Simulation summary

Calculations on NH₄Y(C₂O₄)(SO₄)·H₂O in P2₁/c with r2SCAN+rVV10 yield an average Bader volume per N atom of 14.0 Å³, an average Bader volume per H atom of 2.3 Å³, an average Bader volume per Y atom of 12.0 Å³, an average Bader volume per C atom of 4.2 Å³, an average Bader volume per S atom of 3.4 Å³ and an average Bader volume per O atom of 15.0 Å³. Calculations on Zn₃Zr₂Hf in P4/mmm with r²SCAN yield a length of lattice vector a of 3.305 angstrom, a unit-cell edge length c of 9.943 angstrom, a theoretical density of 8.517 g/cc and an average distance from each atom to its closest neighbor of 2.854 angstrom.